Q: What does r²SCAN give for BaNiN3 (C2/m)?
A: The centre of the most intense infrared absorption band is 1906 cm^-1, the intensity of the strongest infrared line is 5886 km/mol, the IR intensity summed over all modes is 7111 km/mol and the max. polar LO freq. is 1985 cm^-1.